compound & space group & method & remark & result \\
\hline
roquesite (copper indium sulfide) & - & r²SCAN with spin–orbit coupling & The undoped crystal's own electrons and holes change the coefficient by 10 μV/K or more up to 10¹⁹ per cm³ at 600 K and up to 10²⁰ at 900 K, and the second set's often at heavier doping and lower temperature too. Those values, of which some even have their sign reversed, hang on the gap, and on giving electrons and holes the same relaxation time. r2SCAN usually makes a gap too narrow. HSE06 gives these bands a gap of 1.19 eV & ratio of a-axis electrical conductivity to relaxation time at 300 K without doping 0.0025 ×10¹⁸ per Ω m s; ratio of a-axis electrical conductivity to relaxation time at 600 K without doping 0.19 ×10¹⁸ per Ω m s; ratio of a-axis electrical conductivity to relaxation time at 900 K without doping 0.97 ×10¹⁸ per Ω m s; undoped electrical conductivity over relaxation time along the c axis at 300 K 0.0024 ×10¹⁸ per Ω m s; undoped electrical conductivity over relaxation time along the c axis at 600 K 0.18 ×10¹⁸ per Ω m s; undoped electrical conductivity over relaxation time along the c axis at 900 K 0.90 ×10¹⁸ per Ω m s \\
ordered Ba0.5Sr1.5Si & Pmc21 & HSE06 with spin–orbit coupling & - & ratio of a-axis electrical conductivity to relaxation time at 300 K without doping 6.4e-05 ×10¹⁸ per Ω m s; ratio of a-axis electrical conductivity to relaxation time at 600 K without doping 0.036 ×10¹⁸ per Ω m s; ratio of a-axis electrical conductivity to relaxation time at 900 K without doping 0.39 ×10¹⁸ per Ω m s; σ_b/τ (undoped, 300 K) 9.7e-06 ×10¹⁸ per Ω m s; σ_b/τ (undoped, 600 K) 0.0065 ×10¹⁸ per Ω m s; σ_b/τ (undoped, 900 K) 0.083 ×10¹⁸ per Ω m s \\
BiCuLa2S5 & Pnma & HSE06 with spin–orbit coupling & - & undoped conductivity σ divided by scattering time τ at 900 K 0.00040 ×10¹⁸ per Ω m s \\
ordered Sc2Se0.5S2.5 & C2/m & r²SCAN with spin–orbit coupling & The undoped crystal's own electrons and holes change the coefficient by 10 μV/K or more up to 10¹⁹ per cm³ at 600 K and up to 10²⁰ at 900 K, and the second set's often at heavier doping and lower temperature too. Those values, of which some even have their sign reversed, hang on the gap, and on giving electrons and holes the same relaxation time. r2SCAN usually makes a gap too narrow. HSE06 gives these bands a gap of 0.95 eV & relaxation-time-normalized electrical conductivity of the undoped crystal along its most conductive axis at 300 K 0.0016 ×10¹⁸ per Ω m s; relaxation-time-normalized electrical conductivity of the undoped crystal along its most conductive axis at 600 K 0.22 ×10¹⁸ per Ω m s; relaxation-time-normalized electrical conductivity of the undoped crystal along its most conductive axis at 900 K 1.5 ×10¹⁸ per Ω m s; relaxation-time-normalized conductivity at 300 K (undoped, second-highest principal value) 0.0015 ×10¹⁸ per Ω m s; relaxation-time-normalized conductivity at 600 K (undoped, second-highest principal value) 0.22 ×10¹⁸ per Ω m s; relaxation-time-normalized conductivity at 900 K (undoped, second-highest principal value) 1.4 ×10¹⁸ per Ω m s \\
Cu3NbSeTe3 & R3m & r²SCAN with spin–orbit coupling & The undoped crystal's own electrons and holes change the coefficient by 10 μV/K or more up to 10¹⁸ per cm³ at 900 K, and the second set's often at heavier doping and lower temperature too. Those values hang on the gap, and on giving electrons and holes the same relaxation time. r2SCAN usually makes a gap too narrow. HSE06 gives these bands a gap of 1.40 eV & undoped conductivity σ divided by scattering time τ at 600 K 0.00043 ×10¹⁸ per Ω m s; undoped conductivity σ divided by scattering time τ at 900 K 0.019 ×10¹⁸ per Ω m s \\
orthorhombic antiperovskite AsCa3N & - & r²SCAN with spin–orbit coupling & - & undoped conductivity σ divided by scattering time τ at 600 K 2.6e-05 ×10¹⁸ per Ω m s; undoped conductivity σ divided by scattering time τ at 900 K 0.0029 ×10¹⁸ per Ω m s \\
Ba2Cu2F2STe & P4mm & r²SCAN with spin–orbit coupling & - & ratio of a-axis electrical conductivity to relaxation time at 900 K without doping 0.0012 ×10¹⁸ per Ω m s; undoped electrical conductivity over relaxation time along the c axis at 900 K 0.00015 ×10¹⁸ per Ω m s \\
ordered Mg0.25Cd0.25Zn0.5O & I-42m & r²SCAN with spin–orbit coupling & - & undoped conductivity σ divided by scattering time τ at 900 K 0.0025 ×10¹⁸ per Ω m s \\
arsenic (As) & Cmce & HSE06 with spin–orbit coupling & - & ratio of a-axis electrical conductivity to relaxation time at 300 K without doping 0.0014 ×10¹⁸ per Ω m s; ratio of a-axis electrical conductivity to relaxation time at 600 K without doping 0.060 ×10¹⁸ per Ω m s; ratio of a-axis electrical conductivity to relaxation time at 900 K without doping 0.34 ×10¹⁸ per Ω m s; σ_b/τ (undoped, 300 K) 0.0082 ×10¹⁸ per Ω m s; σ_b/τ (undoped, 600 K) 0.35 ×10¹⁸ per Ω m s; σ_b/τ (undoped, 900 K) 1.6 ×10¹⁸ per Ω m s \\
bismuth disulfide (BiS2) & P21 & HSE06 with spin–orbit coupling & - & undoped conductivity σ divided by scattering time τ at 600 K 0.00053 ×10¹⁸ per Ω m s; undoped conductivity σ divided by scattering time τ at 900 K 0.023 ×10¹⁸ per Ω m s \\
bismuth sulfide (Bi2S3) & R-3c & HSE06 with spin–orbit coupling & - & ratio of a-axis electrical conductivity to relaxation time at 600 K without doping 0.0032 ×10¹⁸ per Ω m s; ratio of a-axis electrical conductivity to relaxation time at 900 K without doping 0.083 ×10¹⁸ per Ω m s; undoped electrical conductivity over relaxation time along the c axis at 600 K 0.0016 ×10¹⁸ per Ω m s; undoped electrical conductivity over relaxation time along the c axis at 900 K 0.042 ×10¹⁸ per Ω m s \\
La4N2S3 & C2/m & r²SCAN with spin–orbit coupling & - & undoped conductivity σ divided by scattering time τ at 900 K 0.00038 ×10¹⁸ per Ω m s \\